r2SCAN meta-GGA gives V3ScCs2F12 in R-3m a mean local plus induced spin moment per V atom of 2.67 Bohr magnetons.
r2SCAN meta-GGA gives Ho6Ni2Ga in Immm an abs. cross section per particle volume (small sphere in water, 400–700 nm) of 18 μm²/μm³ and an abs. cross section per particle volume (small sphere in water, 700–1350 nm) of 5.0 μm²/μm³.